Computed values

With DFT-r2SCAN, we obtain for Y6CoPt2 (P21/c) a main component Vzz of the EFG tensor at Co of 1.09 ×10²¹ V/m², an asymmetry parameter of the electric field gradient at Co of 0.81, a magnitude of the Co quadrupole coupling constant of 11.0 MHz and a maximum cobalt nuclear quadrupole resonance (NQR) frequency of 2.20 MHz. Calculations on FrNaCdS₂ (No. 119) with r2SCAN+rVV10 yield a main component Vzz of the EFG tensor at Fr of 2.07 ×10²¹ V/m², an asymmetry parameter of the electric field gradient at Fr of 0.00, a main component Vzz of the EFG tensor at Na of 0.127 ×10²¹ V/m², an asymmetry parameter of the electric field gradient at Na of 0.00, a magnitude of the Na quadrupole coupling constant of 0.320 MHz and a maximum sodium nuclear quadrupole resonance (NQR) frequency of 0.160 MHz. With DFT-r2SCAN, we obtain for Sc4Co2RhGa (R-3m) a main component Vzz of the EFG tensor at Ga of -2.62 ×10²¹ V/m², an asymmetry parameter of the electric field gradient at Ga of 0.00, a magnitude of the Ga quadrupole coupling constant of 10.8 MHz and a maximum gallium nuclear quadrupole resonance (NQR) frequency of 5.42 MHz. With DFT-r2SCAN, we obtain for Mg₄RhPdSi₂ (No. 187) a main component Vzz of the EFG tensor at Rh of 4.43 ×10²¹ V/m², an asymmetry parameter of the electric field gradient at Rh of 0.00, a main component Vzz of the EFG tensor at Pd of 6.90 ×10²¹ V/m², an asymmetry parameter of the electric field gradient at Pd of 0.00, a magnitude of the Pd quadrupole coupling constant of 110 MHz and a maximum palladium nuclear quadrupole resonance (NQR) frequency of 33.0 MHz. Calculations on MgPd₈Ga₂ (No. 12) with DFT-r2SCAN yield a main component Vzz of the EFG tensor at Mg of -0.72 ×10²¹ V/m², an asymmetry parameter of the electric field gradient at Mg of 0.27, a magnitude of the Mg quadrupole coupling constant of 3.44 MHz, a maximum magnesium nuclear quadrupole resonance (NQR) frequency of 1.02 MHz, a main component Vzz of the EFG tensor at Ga of -3.55 ×10²¹ V/m² and an asymmetry parameter of the electric field gradient at Ga of 0.67. With DFT-r2SCAN, we obtain for EuPdCd (Pnma) a main component Vzz of the EFG tensor at Eu of 5.94 ×10²¹ V/m², an asymmetry parameter of the electric field gradient at Eu of 0.44, a magnitude of the Eu quadrupole coupling constant of 130 MHz, a maximum europium nuclear quadrupole resonance (NQR) frequency of 37.6 MHz, a main component Vzz of the EFG tensor at Pd of -7.34 ×10²¹ V/m² and an asymmetry parameter of the electric field gradient at Pd of 0.82. Calculations on NaNiIO₆ (No. 149) with DFT-r2SCAN yield a main component Vzz of the EFG tensor at O of -14.3 ×10²¹ V/m², an asymmetry parameter of the electric field gradient at O of 0.69, a magnitude of the O quadrupole coupling constant of 8.87 MHz and a maximum oxygen nuclear quadrupole resonance (NQR) frequency of 2.47 MHz. Calculations on RbSrTiBr₆ (No. 9) with r2SCAN+U+rVV10 yield a main component Vzz of the EFG tensor at Rb of 2.67 ×10²¹ V/m², an asymmetry parameter of the electric field gradient at Rb of 0.08, a magnitude of the Rb quadrupole coupling constant of 8.61 MHz, a maximum rubidium nuclear quadrupole resonance (NQR) frequency of 4.31 MHz, a main component Vzz of the EFG tensor at Sr of 2.57 ×10²¹ V/m² and an asymmetry parameter of the electric field gradient at Sr of 0.31. Calculations on Hf3MnFe8 (R3m) with DFT-r2SCAN yield a main component Vzz of the EFG tensor at Mn of 0.00 ×10²¹ V/m². Calculations on Nb₂VRu₃ (No. 51) with DFT-r2SCAN yield a main component Vzz of the EFG tensor at Nb of 1.89 ×10²¹ V/m², an asymmetry parameter of the electric field gradient at Nb of 0.84, a magnitude of the Nb quadrupole coupling constant of 14.7 MHz, a maximum niobium nuclear quadrupole resonance (NQR) frequency of 2.30 MHz, a main component Vzz of the EFG tensor at V of 1.35 ×10²¹ V/m² and an asymmetry parameter of the electric field gradient at V of 0.51. Calculations on La₄AlSn₈ (No. 25) with DFT-r2SCAN yield a main component Vzz of the EFG tensor at Al of 0.22 ×10²¹ V/m², an asymmetry parameter of the electric field gradient at Al of 0.66, a magnitude of the Al quadrupole coupling constant of 0.776 MHz and a maximum aluminum nuclear quadrupole resonance (NQR) frequency of 0.217 MHz. Calculations on Sc₄RhPd₃ (No. 123) with DFT-r2SCAN yield a main component Vzz of the EFG tensor at Rh of -0.11 ×10²¹ V/m² and an asymmetry parameter of the electric field gradient at Rh of 0.00. With DFT-r2SCAN, we obtain for Sc₂TaWC₄ (No. 10) a main component Vzz of the EFG tensor at Ta of -13.1 ×10²¹ V/m², an asymmetry parameter of the electric field gradient at Ta of 0.70, a magnitude of the Ta quadrupole coupling constant of 1004 MHz, a maximum tantalum nuclear quadrupole resonance (NQR) frequency of 204 MHz, a main component Vzz of the EFG tensor at W of -12.6 ×10²¹ V/m² and an asymmetry parameter of the electric field gradient at W of 0.89. With DFT-r2SCAN, we obtain for LiZr₂(AsO₄)₃ (No. 167) a main component Vzz of the EFG tensor at Li of 0.019 ×10²¹ V/m², an asymmetry parameter of the electric field gradient at Li of 0.00, a magnitude of the Li quadrupole coupling constant of 0.018 MHz, a maximum lithium nuclear quadrupole resonance (NQR) frequency of 0.009 MHz, a main component Vzz of the EFG tensor at Zr of -0.86 ×10²¹ V/m² and an asymmetry parameter of the electric field gradient at Zr of 0.00. With DFT-r2SCAN, we obtain for CaPtAuSb₂ (No. 11) a main component Vzz of the EFG tensor at Ca of 0.22 ×10²¹ V/m², an asymmetry parameter of the electric field gradient at Ca of 0.85, a magnitude of the Ca quadrupole coupling constant of 0.215 MHz and a maximum calcium nuclear quadrupole resonance (NQR) frequency of 0.043 MHz. Calculations on RbNd₂CuS₄ (No. 63) with DFT-r2SCAN yield a main component Vzz of the EFG tensor at Rb of -1.87 ×10²¹ V/m², an asymmetry parameter of the electric field gradient at Rb of 0.20, a magnitude of the Rb quadrupole coupling constant of 6.05 MHz, a maximum rubidium nuclear quadrupole resonance (NQR) frequency of 3.04 MHz, a main component Vzz of the EFG tensor at Cu of -2.28 ×10²¹ V/m² and an asymmetry parameter of the electric field gradient at Cu of 0.61. Calculations on MgPd₆In (No. 187) with DFT-r2SCAN yield a main component Vzz of the EFG tensor at Mg of -0.07 ×10²¹ V/m², an asymmetry parameter of the electric field gradient at Mg of 0.00, a magnitude of the Mg quadrupole coupling constant of 0.360 MHz, a maximum magnesium nuclear quadrupole resonance (NQR) frequency of 0.108 MHz and a main component Vzz of the EFG tensor at In of -0.01 ×10²¹ V/m². With DFT-r2SCAN, we obtain for Ga5Sn2 (C2/m) a main component Vzz of the EFG tensor at Sn of 6.56 ×10²¹ V/m² and an asymmetry parameter of the electric field gradient at Sn of 0.05. Calculations on ScVRh2Sb2 (Pmn21) with DFT-r2SCAN yield a main component Vzz of the EFG tensor at Sc of 0.96 ×10²¹ V/m², an asymmetry parameter of the electric field gradient at Sc of 0.24, a magnitude of the Sc quadrupole coupling constant of 5.11 MHz, a maximum scandium nuclear quadrupole resonance (NQR) frequency of 1.09 MHz, a main component Vzz of the EFG tensor at V of -1.20 ×10²¹ V/m² and an asymmetry parameter of the electric field gradient at V of 0.14. With DFT-r2SCAN, we obtain for LaAg₂Ga₂ (No. 129) a main component Vzz of the EFG tensor at La of 5.07 ×10²¹ V/m², an asymmetry parameter of the electric field gradient at La of 0.00, a magnitude of the La quadrupole coupling constant of 25.3 MHz and a maximum lanthanum nuclear quadrupole resonance (NQR) frequency of 5.42 MHz. With r2SCAN+U, we obtain for NaCaMgFeSi₄O₁₂ (No. 5) a main component Vzz of the EFG tensor at Na of 1.13 ×10²¹ V/m², an asymmetry parameter of the electric field gradient at Na of 0.37, a magnitude of the Na quadrupole coupling constant of 2.85 MHz, a maximum sodium nuclear quadrupole resonance (NQR) frequency of 1.45 MHz, a main component Vzz of the EFG tensor at Ca of 4.72 ×10²¹ V/m² and an asymmetry parameter of the electric field gradient at Ca of 0.56. With r2SCAN+rVV10, we obtain for AgCuGa₂Te₂Se₂ (No. 5) a main component Vzz of the EFG tensor at Te of -27.6 ×10²¹ V/m², an asymmetry parameter of the electric field gradient at Te of 0.88, a main component Vzz of the EFG tensor at Se of -18.8 ×10²¹ V/m² and an asymmetry parameter of the electric field gradient at Se of 0.64. Calculations on AgFeO₃ (No. 148) with r2SCAN+U yield a main component Vzz of the EFG tensor at Ag of -0.33 ×10²¹ V/m², an asymmetry parameter of the electric field gradient at Ag of 0.00, a main component Vzz of the EFG tensor at Fe of 1.20 ×10²¹ V/m², an asymmetry parameter of the electric field gradient at Fe of 0.00, a main component Vzz of the EFG tensor at O of -6.78 ×10²¹ V/m² and an asymmetry parameter of the electric field gradient at O of 0.69. With DFT-r2SCAN, we obtain for La2Au4Zn3In (P-4m2) a main component Vzz of the EFG tensor at La of 5.37 ×10²¹ V/m², an asymmetry parameter of the electric field gradient at La of 0.14, a magnitude of the La quadrupole coupling constant of 26.8 MHz, a maximum lanthanum nuclear quadrupole resonance (NQR) frequency of 5.72 MHz, a main component Vzz of the EFG tensor at In of -4.83 ×10²¹ V/m² and an asymmetry parameter of the electric field gradient at In of 0.00. With DFT-r2SCAN, we obtain for silver metaborate (No. 9) a main component Vzz of the EFG tensor at Ag of -17.4 ×10²¹ V/m², an asymmetry parameter of the electric field gradient at Ag of 0.28, a main component Vzz of the EFG tensor at B of 2.60 ×10²¹ V/m², an asymmetry parameter of the electric field gradient at B of 0.27, a magnitude of the B quadrupole coupling constant of 2.55 MHz and a maximum boron nuclear quadrupole resonance (NQR) frequency of 1.29 MHz. With DFT-r2SCAN, we obtain for Y₂CoRuZn (No. 44) a main component Vzz of the EFG tensor at Y of 7.12 ×10²¹ V/m², an asymmetry parameter of the electric field gradient at Y of 0.89, a main component Vzz of the EFG tensor at Co of -3.86 ×10²¹ V/m², an asymmetry parameter of the electric field gradient at Co of 0.24, a magnitude of the Co quadrupole coupling constant of 39.2 MHz and a maximum cobalt nuclear quadrupole resonance (NQR) frequency of 8.34 MHz. Calculations on YPd₃Al₂ (No. 191) with DFT-r2SCAN yield a main component Vzz of the EFG tensor at Al of -2.53 ×10²¹ V/m², an asymmetry parameter of the electric field gradient at Al of 0.00, a magnitude of the Al quadrupole coupling constant of 8.96 MHz and a maximum aluminum nuclear quadrupole resonance (NQR) frequency of 2.69 MHz. With DFT-r2SCAN, we obtain for EuZnIO₆ (No. 149) a main component Vzz of the EFG tensor at Zn of 2.40 ×10²¹ V/m², an asymmetry parameter of the electric field gradient at Zn of 0.07, a magnitude of the Zn quadrupole coupling constant of 7.08 MHz, a maximum zinc nuclear quadrupole resonance (NQR) frequency of 2.12 MHz, a main component Vzz of the EFG tensor at I of -0.67 ×10²¹ V/m² and an asymmetry parameter of the electric field gradient at I of 0.71. With DFT-r2SCAN, we obtain for NiPd₃Te₂ (No. 72) a main component Vzz of the EFG tensor at Ni of 2.48 ×10²¹ V/m², an asymmetry parameter of the electric field gradient at Ni of 0.57, a magnitude of the Ni quadrupole coupling constant of 9.73 MHz, a maximum nickel nuclear quadrupole resonance (NQR) frequency of 5.13 MHz, a main component Vzz of the EFG tensor at Te of -7.50 ×10²¹ V/m² and an asymmetry parameter of the electric field gradient at Te of 0.01. With DFT-r2SCAN, we obtain for Sc₂Ta₄Sn₃C₃ (No. 15) a main component Vzz of the EFG tensor at Sc of -0.96 ×10²¹ V/m², an asymmetry parameter of the electric field gradient at Sc of 0.87, a magnitude of the Sc quadrupole coupling constant of 5.09 MHz and a maximum scandium nuclear quadrupole resonance (NQR) frequency of 1.00 MHz. Calculations on thallium(I) hexachloroosmate(IV) (No. 139) with r2SCAN+rVV10 yield a main component Vzz of the EFG tensor at Tl of -2.96 ×10²¹ V/m² and an asymmetry parameter of the electric field gradient at Tl of 0.00. With r2SCAN+U+rVV10, we obtain for Zn-kapellasite (Cu₃Zn(OH)₆Cl₂) a main component Vzz of the EFG tensor at H of 3.88 ×10²¹ V/m², an asymmetry parameter of the electric field gradient at H of 0.00, a magnitude of the H quadrupole coupling constant of 0.268 MHz, a maximum hydrogen nuclear quadrupole resonance (NQR) frequency of 0.201 MHz, a main component Vzz of the EFG tensor at Cl of 3.47 ×10²¹ V/m² and an asymmetry parameter of the electric field gradient at Cl of 0.00.